We ran DFT (r2SCAN) on PbBeGeO<sub>4</sub> (Cm, monoclinic) and found that its EFG V<sub>zz</sub> (Ge) is 3.06 ×10²¹ V/m², its η of the EFG at Ge is 0.64, its magnitude of the Ge quadrupole coupling constant is 14.5 MHz and its highest Ge NQR frequency is 2.34 MHz.